Calculated properties

Calculations on WPdPt6 [No. 123] with DFT-r2SCAN yield an absorption of a small sphere in water (400 to 700 nm) of 9.0 μm²/μm³ and an absorption of a small sphere in water (700 to 1350 nm) of 2.0 μm²/μm³.

With DFT-r2SCAN, we obtain for Th7Os3 [No. 186] an absorption of a small sphere in water (400 to 700 nm) of 13 μm²/μm³ and an absorption of a small sphere in water (700 to 1350 nm) of 3.1 μm²/μm³.